Calculations on Si3GeS4 (space group C2, #5) with rev-vdW-DF2 yield a unit cell volume of 391.1 Å³ and a number of formula units Z of 2. Calculations on fluorite-type ZrH2 with r²SCAN yield a unit cell volume (Z = 4) of 110.5 Å³. With GGA-PBEsol, we obtain for the lead cadmium tin telluride Pb2CdSnTe4 (space group P4mm, #99) a unit cell volume of 250.3 Å³ and a number of formula units Z of 1. Calculations on CdTlAsSe (space group R3m, #160) with DFT-LDA yield a unit cell volume (hexagonal axes, 12 atoms) of 338.1 Å³. With MACE-MPA-0 (machine-learned potential), we obtain for LuCo2 intermetallic (space group I4_1/amd, #141) a unit cell volume (Z = 4) of 178.3 Å³. Calculations on VPd3 intermetallic (space group R-3m, #166) with SevenNet-0 (machine-learned potential) yield a unit cell volume (hexagonal axes, Z = 3) of 178.4 Å³. With r²SCAN+rVV10, we obtain for the potassium radium iodide K3RaI4 (space group P6_3/mmc, #194) a unit cell volume (16 atoms) of 706.4 Å³. Calculations on ZrNiZn3 intermetallic (space group P2_1/m, #11) with PET-OMat-S (machine-learned potential) yield a unit cell volume (Z = 2) of 153.3 Å³. With r²SCAN, we obtain for NaZr2PTe2 (space group R-3m, #166) a unit cell volume (hexagonal axes) of 438.2 Å³ and a number of atoms in the cell of 18. With r²SCAN+U+rVV10, we obtain for the vanadium molybdenum fluoride VMoF8 (space group P-1, #2) a unit cell volume of 125.8 Å³ and a number of atoms in the cell of 10. Calculations on romarchite (SnO) with HSE06+D3 yield a unit cell volume of 65.72 Å³, a number of formula units Z of 2 and a volume per atom of 16.43 Å³. Calculations on the nickel tungsten selenide NiWSe4 (space group P2/c, #13) with DFT-LDA yield a unit cell volume (12 atoms) of 219.9 Å³. With r²SCAN, we obtain for the lithium iridium boride LiIrB (space group Fddd, #70) a unit cell volume (Z = 16) of 588.0 Å³. Calculations on the titanium oxide TiO (space group P-62m, #189) with GFN1-xTB (tight binding) yield a unit cell volume of 60.58 Å³, a number of formula units Z of 3 and a volume per atom of 10.10 Å³. Calculations on the vanadium hydride VH (space group Cccm, #66) with GGA-PBEsol yield a unit cell volume (8 atoms) of 61.61 Å³. Calculations on LiAlSn2O6 (space group Pmm2) with SevenNet-l3i5 (machine-learned potential) yield a unit cell volume (Z = 1) of 125.9 Å³ and a volume per atom of 12.59 Å³.